GAM run on cubic Lu4NO3 in Pm-3m, No. 221 finished: unit cell volume (8 atoms) = 111.9 Å³
r²SCAN run on rhombohedral Gd2LuPd2 in R-3, No. 148 finished: conventional cell volume (hexagonal axes) = 1092 Å³, number of atoms in the cell = 45
r²SCAN run on tetragonal Ga2LiNaTe4 in I-4, No. 82 finished: unit cell volume = 515.7 Å³, number of formula units Z = 2
r2SCAN+rVV10 run on Y2Cu2Ag in Cmmm finished: conventional cell volume = 200.6 Å³, number of atoms in the cell = 10
HISS run on orthorhombic B4Fe6MnPd in Amm2, No. 38 finished: volume of the unit cell (24 atoms) = 245.9 Å³
Stillinger-Weber (force field) run on orthorhombic Hg2Te3Zn in Cmc2_1, No. 36 finished: volume of the unit cell (Z = 4) = 763.6 Å³
PET-OMAD-S (machine-learned potential) run on cubic CdIn4Mg3Pt4 in P-43m, No. 215 finished: volume of the conventional unit cell = 252.0 Å³, number of formula units Z = 1
revTPSS run on Tl2SeO4 in Pnma (remark: it relaxed far from the starting structure) finished: unit cell volume = 534.8 Å³, number of atoms in the cell = 28